Computed values

formula & space group & system & theory & remark & result \\
\hline
Sr3CaAu6Sn4 & R-3m & - & r²SCAN & - & L* 80; CIE a* 1; b* (CIELAB color) 0.00; C* value in CIELAB color space 1 \\
TiTeF8 & Pnma & - & r2SCAN+rVV10 & - & cell volume per atom 14.6 Å³/atom \\
SrFe2S4 & I4/m & - & GW (G0W0 from r2SCAN) & - & computed minimum vertical band gap 2.822 eV \\
Rb4La3YS8 & R-3m & - & r2SCAN+rVV10 & - & m* of holes parallel to the (001) plane 1.0 m₀; hole effective mass along the c axis 4.2 m₀ \\
BiMnSe2I & C2/m & - & r2SCAN+rVV10 & - & Bi 6s electron count per atom (filled states) 1.9; mean energy of the filled bismuth 6s states measured from the valence band edge -10.59 eV; Bi 6p electron count per atom (filled states) 2.3; Mn 3d electron count per atom (filled states) 5.3; mean energy of the filled manganese 3d states measured from the valence band edge -2.91 eV; Se 4p electron count per atom (filled states) 4.7 \\
L12 Fe3Ga & Pm-3m & double counting: fixed, bands: pbesol, kelvin: 600 & PBEsol+DMFT at 600 K with a fixed double counting, paramagnetic & - & DMFT gap in the paramagnetic phase 0.0 eV; largest dynamically screened local magnetic moment along a single axis in the paramagnetic phase (DMFT) 1.74 μB; max. local √⟨m_z²⟩ (DMFT) 2.31 μB \\
CaCoP2O7 & P-1 & - & r2SCAN+U & - & rms atomic displacement of calcium per Cartesian direction at 298 K 0.105 angstrom; rms atomic displacement of cobalt per Cartesian direction at 298 K 0.081 angstrom; rms atomic displacement of phosphorus per Cartesian direction at 298 K 0.071 angstrom; rms atomic displacement of oxygen per Cartesian direction at 298 K 0.094 angstrom \\
Ru host with O solute at T = 400 K & - & - & r²SCAN & - & GB segregation free energy -1.344 eV; strongest segregation energy -1.629 eV; solute-induced volume change ΔV per solute atom 11.207 Å3 \\
amorphous Ga2O3 & - & P on Ga's site & HSE & this method missed its lab check; a learned potential made the glass & standard deviation over sites of the vertical charge transition level above the VBM, charge 0 to +1 0.15 eV; standard deviation over sites of the vertical charge transition level above the VBM, charge -1 to 0 0.35 eV \\
Li4RhH4 & I4/m & spin-orbit: if heavy & r2SCAN with the coupling to phonons & - & Sommerfeld coefficient γ (r2SCAN, SOC-corrected where applicable) 3.51 mJ/(mol K²) \\
Ag5Sb & Cmmm & - & r²SCAN & - & optical reflectivity R at 450 nm 58 %; optical reflectivity R at 550 nm 64 %; optical reflectivity R at 633 nm 63 %; optical reflectivity R at 650 nm 64 % \\
rhombohedral Bi(01-12) on rhombohedral LiRhO2(10-14) & - & - & r2SCAN+rVV10 & this method failed a lab check: work of separation & work of interfacial separation 0.99 J/m^2 \\